Computed values

Crystal	Symmetry	System	Theory	Energy of cleavage [J m-2]
NbZrTe<sub>4</sub>	C2/m, monoclinic	sheet, 2-layer stack	rVV10	0.50